Calculated properties

At the r2SCAN+rVV10 level, Cu$_{3}$VSe$_{4}$(110)/InSb(110) shows a minimum atom–atom distance between film and substrate of 2.47 angstrom.
At the LDA level, calcium nickel cobalt carbide (CaNiCoC$_{2}$) in I$\bar{4}$m2, tetragonal shows a formation enthalpy of -0.03 eV/atom.
According to r2SCAN, Rb$_{2}$Cu(H$_{2}$P$_{2}$O$_{7}$)$_{2}$·2H$_{2}$O in P$\bar{1}$, triclinic has a root-mean-square displacement of Rb along one axis at 298 K of 0.166 angstrom, a root-mean-square displacement of Cu along one axis at 298 K of 0.123 angstrom, a root-mean-square displacement of H along one axis at 298 K of 0.189 angstrom, a root-mean-square displacement of P along one axis at 298 K of 0.121 angstrom and a root-mean-square displacement of O along one axis at 298 K of 0.153 angstrom.
According to PET-MAD-S 1.6 (machine-learned potential), In2Ga2PSb3 in Cm (at 3 GPa) has a frequency of the lowest Γ-point optical mode (negative values denote imaginary frequencies) of 39.20 cm⁻¹.
According to r2SCAN, KNa3WO5 in C2/m (at 300 K) has a phonon frequency below which 50% of the heat is carried of 49 cm⁻¹ and a phonon frequency below which 90% of the heat is carried of 247 cm⁻¹.
According to r2SCAN+rVV10, strontium cerium sulfide (Sr$_{2}$CeS$_{4}$) in Pbam, orthorhombic has an electron effective mass m$_{n}$* (density of states) of 34 mₑ, an effective density of states at the conduction band edge at 300 K of 4.9e+21 per cm³, an energy distance from the lowest conduction band to the next of 0.00 eV, an effective mass of a hole (m*$_{h}$) of 2.6 mₑ, a m$_{h}$* (DOS) of 5.1 mₑ and a N$_{V}$ (300 K) of 2.9e+20 per cm³.
According to r2SCAN+D3(BJ)-ATM, CdHfO$_{3}$ (cadmium hafnate) in R$\bar{3}$, rhombohedral (constrained to the CaHfO$_{3}$ lattice) has a one-third of the trace of the high-frequency dielectric tensor of 4.301, a directionally averaged long-wavelength refractive index of 2.074 and a Δn (n$_{e}$ − n$_{o}$) of -0.067.
According to r2SCAN, Hf2SnC in R3m has a Drude plasma frequency of 5.29 eV, a Fermi velocity v$_{F}$ (rms) of 7.56 ×10⁵ m/s, a product of resistivity and mean free path of 14.5 ×10⁻¹⁶ Ω m², a lowest plasma frequency ω$_{p}$ of 3.16 eV, a maximum Drude plasma frequency of 6.08 eV and a ρλ product along the best axis of 11.2 ×10⁻¹⁶ Ω m².